DFT results

We ran r2SCAN+U on FeTi2(PO4)3 in R-3c and found that its distance to the convex hull is 12 meV atom⁻¹ and its ρ is 3.28 g/cm³. When Cr(Se2O5)(SeO4) in Cc is calculated with DFT-r2SCAN, the distance to the convex hull is 73 meV atom⁻¹, the cohesive energy is 3.75 eV per atom and the ρ is 3.77 g/cm³. When Bi25O38 in P1 is calculated with DFT-r2SCAN, the distance to the convex hull is 29 meV atom⁻¹, the cohesive energy is 3.87 eV per atom, the ρ is 8.81 g/cm³ and the SOC-corrected formation energy is -1.081 eV per atom. When Zn2CrTa2O8 in P-1 is calculated with r2SCAN+U, the distance to the convex hull is 73 meV atom⁻¹, the ρ is 7.48 g/cm³ and the SOC-corrected formation energy is -2.536 eV per atom. We ran r2SCAN+rVV10 on Na2CeNpSe4 in P2/m and found that its distance to the convex hull is 0.0 meV atom⁻¹, its cohesive energy is 4.63 eV per atom and its ρ is 5.68 g/cm³. We ran r2SCAN+U on CuPd3F9 in Cc and found that its distance to the convex hull is 140 meV atom⁻¹ and its ρ is 4.84 g/cm³. When TbMoB4 in Pbam is calculated with DFT-r2SCAN (remark: 4f levels left out), the distance to the convex hull is 0.0 meV atom⁻¹ and the ρ is 7.76 g/cm³. We ran r2SCAN+U on RbCrF5 in Pmc21 and found that its distance to the convex hull is 0.0 meV atom⁻¹ and its ρ is 3.59 g/cm³. Experiment gives Rb2Ag2GeS4 (monoclinic) a density of 4.159 g/cm³ (X-ray density). We ran r2SCAN+rVV10 on Rb2Ag2GeS4 in C2/c and found that its distance to the convex hull is 0.0 meV atom⁻¹, its cohesive energy is 3.51 eV per atom and its ρ is 4.22 g/cm³. We ran r2SCAN+U on Co2IO6 in P2/m and found that its distance to the convex hull is 25 meV atom⁻¹, its ρ is 5.49 g/cm³ and its SOC-corrected formation energy is -0.796 eV per atom. When Li4HoEr3S8 in R-3m is calculated with DFT-r2SCAN, the distance to the convex hull is 0.0 meV atom⁻¹ and the ρ is 4.94 g/cm³. When C2H5N3S2 in P21 is calculated with r2SCAN+rVV10, the distance to the convex hull is 71 meV atom⁻¹, the cohesive energy is 4.14 eV per atom and the ρ is 1.73 g/cm³. When BaF2 (Pnma) is measured, the density is 5.409 g/cm³ (orthorhombic). When BaF2 (Fm-3m) is measured, the cohesive energy is 366.7 kcal/mol. When orthorhombic BaF2 in Pnma is calculated with DFT-r2SCAN, the distance to the convex hull is 20 meV atom⁻¹, the cohesive energy is 5.43 eV per atom and the ρ is 5.43 g/cm³. Measurements on LiMnInF6 (hexagonal, LiFeInF6 type) find a density of 4.45 g/cm³ (X-ray density). We ran r2SCAN+U on LiMnInF6 in P42nm and found that its distance to the convex hull is 16 meV atom⁻¹ and its ρ is 4.28 g/cm³. When Na2UPuBr8 in P2/m is calculated with r2SCAN+U, the distance to the convex hull is 30 meV atom⁻¹ and the ρ is 4.66 g/cm³. When Na4Lu(CO3)3F in Cc is calculated with DFT-r2SCAN, the distance to the convex hull is 0.0 meV atom⁻¹, the cohesive energy is 5.44 eV per atom and the ρ is 3.63 g/cm³. When Cs3CdMn2Cl9 in P-3m1 is calculated with r2SCAN+U+rVV10, the distance to the convex hull is 3 meV atom⁻¹ and the ρ is 3.85 g/cm³. We ran r2SCAN+rVV10 on Ca4GeSe5 in I4 and found that its distance to the convex hull is 36 meV atom⁻¹, its cohesive energy is 4.52 eV per atom and its ρ is 4.10 g/cm³. When Li6BiSb in R-3m is calculated with DFT-r2SCAN, the distance to the convex hull is 10 meV atom⁻¹, the cohesive energy is 2.46 eV per atom, the ρ is 4.26 g/cm³ and the SOC-corrected formation energy is -0.664 eV per atom. When KTlMgBr4 in P21/m is calculated with r2SCAN+rVV10, the distance to the convex hull is 50 meV atom⁻¹, the cohesive energy is 3.11 eV per atom, the ρ is 4.18 g/cm³ and the SOC-corrected formation energy is -1.507 eV per atom. As measured, WO3 (P21/c) has a cohesive energy of 2439.8 kJ/mol (standard enthalpy of atomisation at 298 K), a density of 7.16 g/cm³ (specific gravity) and a formation enthalpy of -200.84 kcal/mol, or -2.1773 eV/atom (298 K, yellow form). We ran DFT-r2SCAN on hexagonal WO3 in P63/mcm and found that its distance to the convex hull is 15 meV atom⁻¹, its cohesive energy is 6.42 eV per atom, its ρ is 6.40 g/cm³ and its SOC-corrected formation energy is -2.283 eV per atom. We ran r2SCAN+rVV10 on C13H20BNO2 in P-1 and found that its distance to the convex hull is 149 meV atom⁻¹, its cohesive energy is 4.68 eV per atom and its ρ is 1.31 g/cm³. We ran DFT-r2SCAN on NaYZn(SO4)3 in R3c and found that its distance to the convex hull is 33 meV atom⁻¹, its cohesive energy is 4.74 eV per atom and its ρ is 3.00 g/cm³. We ran DFT-r2SCAN on ordered Hf0.5Zr0.5NiSn in Pm and found that its distance to the convex hull is 0.0 meV atom⁻¹, its cohesive energy is 5.36 eV per atom, its ρ is 9.16 g/cm³ and its SOC-corrected formation energy is -0.717 eV per atom.